Simulation summary

compound  symmetry  method  result
AgInGe2O6  #15  r2SCAN meta-GGA  energy above hull (E_hull) 90 meV atom⁻¹; E_coh 4.50 eV per atom; D_calc 5.91 g/cm3
SnGeSiO6  #149  HSE06 hybrid DFT  lowest optical phonon frequency at Γ (imaginary shown as negative) 219.8 cm-1